Calculated properties

formula  symmetry  system  functional  remark  result
Ta₂Fe₂₁B₆  Fm-3m  -  r2SCAN  -  magnitude of the spin contribution to the tantalum magnetic moment in the presence of SOC 0.60 Bohr magnetons; magnitude of the spin contribution to the boron magnetic moment in the presence of SOC 0.20 Bohr magnetons; net μ_spin (SOC) 46.88 μB per formula unit
RuPtGa₂  P4/mmm  -  PBEsol  -  formation energy per atom -0.5 eV/atom
Na₂ThOs₄Si₂P₂  I4/mmm  -  r2SCAN  -  rigidity modulus 59 GPa; Young's modulus (Y) 151 GPa
Ga(010)–ThO₂(110) interface  -  -  r2SCAN+rVV10  this method failed a lab check: a work of adhesion's change between two substrates  interfacial cleavage energy 1.14 J m⁻²; min(W_sep, 2γ_metal) 1.14 J m⁻²
HoTmGeBr₂  P3m1  -  r2SCAN+rVV10  -  formation energy per atom -1.7 eV/atom
YScC  P2₁/m  -  r2SCAN+rVV10  -  volume magnetization μ_0M 0.056 T; Fermi-level spin polarization -6 %
CaRe3(OH)3S4·3H2O  P-3  -  r2SCAN+rVV10  -  electric field gradient V_zz at Ca -0.27 ×10²¹ V/m²; η of the EFG at Ca 0.00; magnitude of the Ca quadrupole coupling constant 0.264 MHz; highest ν_NQR(Ca) 0.057 MHz; electric field gradient V_zz at Re -11.5 ×10²¹ V/m²; η of the EFG at Re 0.20
Sr₂CaBi₂  P-3m1  -  r2SCAN+rVV10  -  average second-order on-site IFC of Sr atoms 62 N/m; average second-order on-site IFC of Ca atoms 37 N/m; average second-order on-site IFC of Bi atoms 68 N/m
InSb₃S₂Te₄  P1  2D sheet, 1 layer  rVV10  -  cleavage energy E_cl 0.4 J m⁻²
Re₅Si  Cmmm  -  HSE06  -  electronic density of states near the Fermi level (within about 0.2 eV) 0.693 states/eV per atom
NiCr2ZrO6  R3  -  r2SCAN+U  -  theoretical minimum vertical gap between the valence and conduction bands 2.99 eV
(100) SrRhSi₂ surface  P2₁/m  Sr termination above Si  r2SCAN  -  surface formation energy 1.0 J m⁻²